1. A15 IrV3 (space group Pm-3n, No. 223): PET-OMAD-S (machine-learned potential) lowest zone-center optical phonon frequency (negative if imaginary) 130.8 cm⁻¹, αV/3 (300 K) 6.700 ppm/°C, average Grüneisen parameter at 300 K 1.645, constant-pressure heat capacity at 300 K 92.32 J/(mol K), entropy (298.15 K) 109.24 J/(mol K)